DFT results

| compound | symmetry | method | remark | result |
|---|---|---|---|---|
| tetragonal Hg1 Mg1 Te2 | I-42d | HSEsol | - | unit cell volume (16 atoms) 537.8 Å³ |
| PbTiS3 | P4mm | LDA | doubtful: it relaxed to a cell whose proportions differ from the given one's by over 8% | unit cell volume (5 atoms) 108.2 Å³ |
| trigonal Cd1 Sb2 | P-3m1 | LDA | - | unit cell volume (Z = 1) 79.91 Å³ |
| rhombohedral Al6 Ga12 Pd1 | R-3 | r2SCAN | - | unit cell volume (hexagonal axes, 57 atoms) 1040 Å³ |
| cubic Ga12 La4 Rh1 | Im-3m | r2SCAN | - | unit cell volume (Z = 2) 699.4 Å³; volume per atom 20.57 Å³ |
| cubic Ge2 Ni1 | Fm-3m | r2SCAN | - | unit cell volume 183.6 Å³; number of atoms in the cell 12; volume per atom 15.30 Å³ |
| Ca2AuNi2 | Immm | PBEsol | - | unit cell volume 187.7 Å³; number of atoms in the cell 10 |
| monoclinic Ba4 Cu2 O3 Se3 | Cm | PBE | - | unit cell volume 584.3 Å³; number of formula units Z 2 |
| orthorhombic Nb2 O5 | Pmmn | LDA | - | unit cell volume 190.7 Å³; number of formula units Z 2 |
| monoclinic Ge2 In4 La3 | C2/m | HSE06 | - | unit cell volume (Z = 2) 496.5 Å³; volume per atom 27.58 Å³ |
| triclinic Se4 Te1 Ti2 V1 | P-1 | r2SCAN+rVV10 | - | unit cell volume 355.0 Å³; number of formula units Z 2 |
| orthorhombic Sn1 Te2 | Pnnm | r2SCAN+SOC | - | unit cell volume (6 atoms) 216.7 Å³ |
| KRhSe2 | R3m | PET-OMAD-S (machine-learned potential) | - | unit cell volume (hexagonal axes, Z = 3) 268.1 Å³ |
| CsLiPb2 | Fd-3m | PBE | - | unit cell volume 2608 Å³; number of formula units Z 16; volume per atom 40.75 Å³ |
| trigonal F2 K3 | P-3m1 | r2SCAN+rVV10 | - | unit cell volume 129.8 Å³; number of formula units Z 1 |
| bixbyite In2O3 | Ia-3 | PBEsol | - | unit cell volume 1046 Å³; number of atoms in the cell 80 |
| Cd2Zn3Se2Te3 | Cm | r2SCAN | - | unit cell volume (20 atoms) 572.0 Å³ |
| monoclinic La1 S4 Si1 Tl1 | P2_1 | r2SCAN+rVV10 | - | unit cell volume (Z = 2) 354.9 Å³ |
| 1T-TiTe2 | P-3m1 | PBE+D3(BJ) | - | unit cell volume 75.58 Å³; number of atoms in the cell 3 |
| LaIr2Sn2 | I4/mmm | LDA | - | unit cell volume (Z = 2) 210.9 Å³ |
| KTcF6 | R-3 | r2SCAN | - | unit cell volume (hexagonal axes, 24 atoms) 350.6 Å³; volume per atom 14.61 Å³ |
| orthorhombic Cd1 Hg1 S2 | Pmn2_1 | r2SCAN+rVV10 | - | unit cell volume 196.6 Å³; number of formula units Z 2; volume per atom 24.57 Å³ |
| tetragonal F4 Lu1 Na1 | I4_1/amd | r2SCAN | - | unit cell volume 301.0 Å³; number of formula units Z 4; volume per atom 12.54 Å³ |
| Cu4MgSn | C2/m | r2SCAN | - | unit cell volume 172.2 Å³; number of atoms in the cell 12 |